Calculated properties

With DFT (PBEsol), we obtain for SrHgIn3 (I4mm, tetragonal) a calculated band-gap energy of 0.00 eV.